## MgMnB4 [No. 55]
DFT-r2SCAN results
electric field gradient (EFG) V_zz at magnesium nuclei: -0.49 ×10²¹ V/m²
EFG asymmetry parameter η at the Mg site: 0.38
magnitude of e²qQ/h at the Mg site: 2.35 MHz
Mg NQR frequency ν_NQR (highest line): 0.687 MHz
electric field gradient (EFG) V_zz at manganese nuclei: 4.20 ×10²¹ V/m²
EFG asymmetry parameter η at the Mn site: 0.36

## Hf4AsTe5 [No. 12]
r2SCAN+rVV10 results
electric field gradient (EFG) V_zz at arsenic nuclei: -2.16 ×10²¹ V/m²
EFG asymmetry parameter η at the As site: 0.37
magnitude of e²qQ/h at the As site: 16.2 MHz
As NQR frequency ν_NQR (highest line): 8.29 MHz

## Mg5PdIn6 [No. 71]
DFT-r2SCAN results
electric field gradient (EFG) V_zz at palladium nuclei: -2.09 ×10²¹ V/m²
EFG asymmetry parameter η at the Pd site: 0.05
magnitude of e²qQ/h at the Pd site: 33.4 MHz
Pd NQR frequency ν_NQR (highest line): 10.0 MHz

## Er2Be2GeO7 [P-421m]
DFT-r2SCAN results
electric field gradient (EFG) V_zz at beryllium nuclei: -0.44 ×10²¹ V/m²
EFG asymmetry parameter η at the Be site: 0.68
magnitude of e²qQ/h at the Be site: 0.567 MHz
Be NQR frequency ν_NQR (highest line): 0.305 MHz

## Y4RuAg3 [No. 123]
DFT-r2SCAN results
electric field gradient (EFG) V_zz at ruthenium nuclei: 2.37 ×10²¹ V/m²
EFG asymmetry parameter η at the Ru site: 0.00
magnitude of e²qQ/h at the Ru site: 26.4 MHz
Ru NQR frequency ν_NQR (highest line): 7.92 MHz

## Ca2CoNb2O8 [C2/c]
r2SCAN+U results
electric field gradient (EFG) V_zz at calcium nuclei: 4.20 ×10²¹ V/m²
EFG asymmetry parameter η at the Ca site: 0.71
magnitude of e²qQ/h at the Ca site: 4.14 MHz
Ca NQR frequency ν_NQR (highest line): 0.840 MHz
electric field gradient (EFG) V_zz at cobalt nuclei: 8.48 ×10²¹ V/m²
EFG asymmetry parameter η at the Co site: 0.21

## RbSbTeO6 [No. 149]
DFT-r2SCAN results
electric field gradient (EFG) V_zz at rubidium nuclei: -6.01 ×10²¹ V/m²
EFG asymmetry parameter η at the Rb site: 0.00
magnitude of e²qQ/h at the Rb site: 19.4 MHz
Rb NQR frequency ν_NQR (highest line): 9.70 MHz
electric field gradient (EFG) V_zz at antimony nuclei: 4.73 ×10²¹ V/m²
EFG asymmetry parameter η at the Sb site: 0.00

## Ba2Pt5Ga4 [No. 69]
DFT-r2SCAN results
electric field gradient (EFG) V_zz at barium nuclei: -8.22 ×10²¹ V/m²
EFG asymmetry parameter η at the Ba site: 0.56
magnitude of e²qQ/h at the Ba site: 46.9 MHz
Ba NQR frequency ν_NQR (highest line): 24.6 MHz
electric field gradient (EFG) V_zz at gallium nuclei: -8.42 ×10²¹ V/m²
EFG asymmetry parameter η at the Ga site: 0.43

## Pd2SnTe3 [No. 164]
r2SCAN+rVV10 results
electric field gradient (EFG) V_zz at tin nuclei: -1.43 ×10²¹ V/m²
EFG asymmetry parameter η at the Sn site: 0.00
electric field gradient (EFG) V_zz at tellurium nuclei: -7.03 ×10²¹ V/m²
EFG asymmetry parameter η at the Te site: 0.13

## WRu2Ir [No. 63]
DFT-r2SCAN results
electric field gradient (EFG) V_zz at tungsten nuclei: -7.76 ×10²¹ V/m²
EFG asymmetry parameter η at the W site: 0.00
electric field gradient (EFG) V_zz at ruthenium nuclei: -4.32 ×10²¹ V/m²
magnitude of e²qQ/h at the Ru site: 48.0 MHz
Ru NQR frequency ν_NQR (highest line): 14.4 MHz

## CoIr2Zn [No. 160]
DFT-r2SCAN results
electric field gradient (EFG) V_zz at cobalt nuclei: -3.50 ×10²¹ V/m²
EFG asymmetry parameter η at the Co site: 0.00
magnitude of e²qQ/h at the Co site: 35.5 MHz
Co NQR frequency ν_NQR (highest line): 7.61 MHz
electric field gradient (EFG) V_zz at zinc nuclei: -5.86 ×10²¹ V/m²
EFG asymmetry parameter η at the Zn site: 0.00

## TlCuSn2S4 [Cmcm]
DFT-r2SCAN results
electric field gradient (EFG) V_zz at tin nuclei: 3.21 ×10²¹ V/m²
EFG asymmetry parameter η at the Sn site: 0.46

## NiCr2V3(PO4)6 [No. 1]
r2SCAN+U results
electric field gradient (EFG) V_zz at nickel nuclei: 0.70 ×10²¹ V/m²
EFG asymmetry parameter η at the Ni site: 0.40
magnitude of e²qQ/h at the Ni site: 2.75 MHz
Ni NQR frequency ν_NQR (highest line): 1.41 MHz

## LaAu2Ga3 [No. 12]
DFT-r2SCAN results
electric field gradient (EFG) V_zz at lanthanum nuclei: 5.42 ×10²¹ V/m²
magnitude of e²qQ/h at the La site: 27.0 MHz
La NQR frequency ν_NQR (highest line): 5.78 MHz

## Sr2PtCuGa4 [Amm2]
DFT-r2SCAN results
electric field gradient (EFG) V_zz at copper nuclei: -1.76 ×10²¹ V/m²
EFG asymmetry parameter η at the Cu site: 0.43
magnitude of e²qQ/h at the Cu site: 9.36 MHz
Cu NQR frequency ν_NQR (highest line): 4.82 MHz

## Cs2TlRuI6 [No. 148]
r2SCAN+rVV10 results
electric field gradient (EFG) V_zz at ruthenium nuclei: 17.0 ×10²¹ V/m²
EFG asymmetry parameter η at the Ru site: 0.16
magnitude of e²qQ/h at the Ru site: 189 MHz
Ru NQR frequency ν_NQR (highest line): 56.4 MHz
electric field gradient (EFG) V_zz at iodine nuclei: 51.4 ×10²¹ V/m²
EFG asymmetry parameter η at the I site: 0.10

## ScMgPd4Sn2 [R-3m]
DFT-r2SCAN results
electric field gradient (EFG) V_zz at scandium nuclei: -0.03 ×10²¹ V/m²
electric field gradient (EFG) V_zz at magnesium nuclei: 0.12 ×10²¹ V/m²
EFG asymmetry parameter η at the Mg site: 0.00
magnitude of e²qQ/h at the Mg site: 0.555 MHz
Mg NQR frequency ν_NQR (highest line): 0.166 MHz

## NaCe3Se4 [No. 221]
r2SCAN+rVV10 results
electric field gradient (EFG) V_zz at sodium nuclei: 0.00 ×10²¹ V/m²

## AgScTe2 [P-4m2]
r2SCAN+rVV10 results
electric field gradient (EFG) V_zz at tellurium nuclei: 17.8 ×10²¹ V/m²
EFG asymmetry parameter η at the Te site: 0.68

## Ti4C2SbS [No. 187]
DFT-r2SCAN results
electric field gradient (EFG) V_zz at sulfur nuclei: 1.93 ×10²¹ V/m²
EFG asymmetry parameter η at the S site: 0.00
magnitude of e²qQ/h at the S site: 3.23 MHz
S NQR frequency ν_NQR (highest line): 1.62 MHz

## Sr3Pd2Cu2Ge4 [Immm]
DFT-r2SCAN results
electric field gradient (EFG) V_zz at palladium nuclei: 5.11 ×10²¹ V/m²
EFG asymmetry parameter η at the Pd site: 0.01
magnitude of e²qQ/h at the Pd site: 81.5 MHz
Pd NQR frequency ν_NQR (highest line): 24.4 MHz
electric field gradient (EFG) V_zz at copper nuclei: 5.77 ×10²¹ V/m²
EFG asymmetry parameter η at the Cu site: 0.57

## SrRh6SiAs3 [No. 187]
DFT-r2SCAN results
electric field gradient (EFG) V_zz at strontium nuclei: -1.58 ×10²¹ V/m²
EFG asymmetry parameter η at the Sr site: 0.00
magnitude of e²qQ/h at the Sr site: 11.7 MHz
Sr NQR frequency ν_NQR (highest line): 1.94 MHz
electric field gradient (EFG) V_zz at silicon nuclei: -0.40 ×10²¹ V/m²
EFG asymmetry parameter η at the Si site: 0.00

## BiCu3S4 [No. 31]
DFT-r2SCAN results
electric field gradient (EFG) V_zz at bismuth nuclei: 2.06 ×10²¹ V/m²
EFG asymmetry parameter η at the Bi site: 0.66
magnitude of e²qQ/h at the Bi site: 21.0 MHz
Bi NQR frequency ν_NQR (highest line): 3.38 MHz

## Rb4MgH6 [No. 128]
DFT-r2SCAN results
electric field gradient (EFG) V_zz at rubidium nuclei: -8.62 ×10²¹ V/m²
EFG asymmetry parameter η at the Rb site: 0.17
magnitude of e²qQ/h at the Rb site: 27.8 MHz
Rb NQR frequency ν_NQR (highest line): 14.0 MHz
electric field gradient (EFG) V_zz at magnesium nuclei: -1.51 ×10²¹ V/m²
EFG asymmetry parameter η at the Mg site: 0.00

## Ba2MnSnO6 [No. 225]
r2SCAN+U results
electric field gradient (EFG) V_zz at barium nuclei: 0.016 ×10²¹ V/m²
EFG asymmetry parameter η at the Ba site: 0.00
magnitude of e²qQ/h at the Ba site: 0.093 MHz
Ba NQR frequency ν_NQR (highest line): 0.046 MHz
electric field gradient (EFG) V_zz at manganese nuclei: -0.011 ×10²¹ V/m²
EFG asymmetry parameter η at the Mn site: 0.00

## Pt3InO6 [No. 65]
DFT-r2SCAN results
electric field gradient (EFG) V_zz at indium nuclei: -4.62 ×10²¹ V/m²
EFG asymmetry parameter η at the In site: 0.86
magnitude of e²qQ/h at the In site: 86.2 MHz
In NQR frequency ν_NQR (highest line): 13.5 MHz

## Rb3K2TlCl6 [C2/m]
r2SCAN+rVV10 results
electric field gradient (EFG) V_zz at potassium nuclei: 0.34 ×10²¹ V/m²
EFG asymmetry parameter η at the K site: 0.02
magnitude of e²qQ/h at the K site: 0.502 MHz
K NQR frequency ν_NQR (highest line): 0.251 MHz
electric field gradient (EFG) V_zz at thallium nuclei: 1.63 ×10²¹ V/m²
EFG asymmetry parameter η at the Tl site: 0.70

## CrCo2Ir [Ama2]
DFT-r2SCAN results
electric field gradient (EFG) V_zz at chromium nuclei: 2.36 ×10²¹ V/m²
EFG asymmetry parameter η at the Cr site: 0.03
magnitude of e²qQ/h at the Cr site: 8.55 MHz
Cr NQR frequency ν_NQR (highest line): 4.27 MHz

## Ba3AgSbO6 [R-3c]
DFT-r2SCAN results
electric field gradient (EFG) V_zz at antimony nuclei: 0.78 ×10²¹ V/m²
EFG asymmetry parameter η at the Sb site: 0.00
magnitude of e²qQ/h at the Sb site: 10.2 MHz
Sb NQR frequency ν_NQR (highest line): 3.07 MHz
electric field gradient (EFG) V_zz at oxygen nuclei: 6.79 ×10²¹ V/m²
EFG asymmetry parameter η at the O site: 0.42

## BiFe(BO3)2 [No. 148]
r2SCAN+U results
electric field gradient (EFG) V_zz at bismuth nuclei: -9.89 ×10²¹ V/m²
EFG asymmetry parameter η at the Bi site: 0.01
magnitude of e²qQ/h at the Bi site: 101 MHz
Bi NQR frequency ν_NQR (highest line): 16.8 MHz
electric field gradient (EFG) V_zz at iron nuclei: -0.70 ×10²¹ V/m²
EFG asymmetry parameter η at the Fe site: 0.04

## Mn(H2PO4)2·4H2O [No. 2]
r2SCAN+U+rVV10 results
electric field gradient (EFG) V_zz at manganese nuclei: 1.31 ×10²¹ V/m²
EFG asymmetry parameter η at the Mn site: 0.58
magnitude of e²qQ/h at the Mn site: 10.4 MHz
Mn NQR frequency ν_NQR (highest line): 2.96 MHz

## Na3NpV2S6 [No. 12]
DFT-r2SCAN results
electric field gradient (EFG) V_zz at vanadium nuclei: -4.42 ×10²¹ V/m²
EFG asymmetry parameter η at the V site: 0.60
magnitude of e²qQ/h at the V site: 5.55 MHz
V NQR frequency ν_NQR (highest line): 1.15 MHz